Simulation summary

IrAg (No. 65) was studied in r2SCAN, where its unit cell volume (Z = 2) equals 63.09 Å³.
SnI2 (No. 164) was studied in r²SCAN+rVV10, where its volume of the conventional unit cell (Z = 1) equals 121.9 Å³ and its volume per atom equals 40.63 Å³.
CsSe4S5 (No. 2) was studied in r²SCAN+rVV10, where its unit cell volume equals 578.0 Å³ and its number of formula units Z equals 2.
Within HSE12, CuGa7 (No. 225) is found to have a unit cell volume of 548.0 Å³, a number of formula units Z of 4 and a volume per atom of 17.13 Å³.
Within r2SCAN, Hf2PtSi2 (No. 127) is found to have a conventional cell volume (10 atoms) of 163.3 Å³ and a volume per atom of 16.33 Å³.
Sr3RuC4 (No. 12) was studied in PET-OMat-S (machine-learned potential), where its volume of the conventional unit cell (16 atoms) equals 302.8 Å³ and its volume per atom equals 18.93 Å³.
Sr3AlHfTaO9 (No. 158) was studied in r2SCAN, where its unit cell volume equals 374.1 Å³ and its number of atoms in the cell equals 30.
NaScMn2O4 (No. 129) was studied in PBE+U, where its conventional cell volume equals 213.0 Å³ and its number of formula units Z equals 2.
BaAg4In (No. 216) was studied in r2SCAN, where its volume of the unit cell equals 544.8 Å³ and its number of atoms in the cell equals 24.
Ag4OS (P-43m) was studied in r2SCAN, where its unit cell volume equals 128.9 Å³, its number of formula units Z equals 1 and its volume per atom equals 21.49 Å³.
IrPt2Zn (P4/mmm) was studied in optB88-vdW, where its cell volume V equals 59.75 Å³, its number of atoms in the cell equals 4 and its volume per atom equals 14.94 Å³.
PdInF5 (No. 4) was studied in r2SCAN, where its unit cell volume equals 373.8 Å³ and its number of atoms in the cell equals 28.
Within r2SCAN, ThRu3B2 (No. 191) is found to have a volume of the unit cell (Z = 1) of 81.00 Å³ and a volume per atom of 13.50 Å³.
Within r2SCAN, CsCuH2 (No. 140) is found to have a volume of the conventional unit cell of 344.2 Å³ and a number of formula units Z of 4.
Within PBE, Cs2HfO3 (Cmcm) is found to have a cell volume of 533.3 Å³, a number of atoms in the cell of 24 and a volume per atom of 22.22 Å³.
Within PBEsol, Sr2ZnTe2F2 (No. 115) is found to have a volume of the unit cell of 163.0 Å³, a number of formula units Z of 1 and a volume per atom of 23.29 Å³.
Within PET-MAD-S 1.6 (machine-learned potential), ordered Sn0.125Ge0.75Si0.125 (No. 156) is found to have a volume of the unit cell of 192.5 Å³ and a number of atoms in the cell of 8.
Tl2TiF6 (No. 164) was studied in SCAN, where its cell volume V (Z = 1) equals 142.9 Å³ and its volume per atom equals 15.88 Å³.
MgSn2Se3 (P-3m1) was studied in r2SCAN, where its unit cell volume (6 atoms) equals 151.5 Å³.
ZrTa2Se6 (No. 12) was studied in r²SCAN+rVV10, where its unit cell volume equals 416.5 Å³ and its number of atoms in the cell equals 18.
Ag2InGaTe4 (No. 82) was studied in LDA, where its unit cell volume equals 489.6 Å³, its number of atoms in the cell equals 16 and its volume per atom equals 30.60 Å³.
Within r2SCAN, Pb2AuI7 (No. 2) is found to have a unit cell volume (10 atoms) of 409.9 Å³.
Within MACE-MPA-0 (machine-learned potential), BeCu2Br4 (No. 121) is found to have a unit cell volume of 352.6 Å³ and a number of formula units Z of 2.
Within HSE06, Mg2ScCu (No. 216) is found to have a volume of the unit cell (Z = 4) of 303.6 Å³.